First-principles data

## Ga4AlN2As3 [No. 160]
r2SCAN+D4 results
conventional cell volume (hexagonal axes, 30 atoms): 525.4 Å³

## MgInBr3 [No. 62]
r2SCAN+rVV10 results
conventional cell volume: 563.2 Å³
number of atoms in the cell: 20

## B3 ZnO
HSE06+D3 results
conventional cell volume: 93.28 Å³
number of formula units Z: 4

## AuIn2SnBi [P3m1]
MACE-MPA-0 (machine-learned potential) results
conventional cell volume (Z = 1): 141.8 Å³

## rock-salt SrSe [No. 225]
PET-OMAD-S (machine-learned potential) results
conventional cell volume (Z = 4): 238.0 Å³

## AgAuTe2Se2 [No. 13]
r2SCAN+rVV10 results
conventional cell volume (12 atoms): 309.4 Å³
volume per atom: 25.78 Å³

## Cs2AgPCl6 [No. 225]
r²SCAN results
conventional cell volume (40 atoms): 1092 Å³

## Sr3CoMnO6 [No. 167]
PBE+U results
conventional cell volume (hexagonal axes): 870.5 Å³
number of atoms in the cell: 66
volume per atom: 13.19 Å³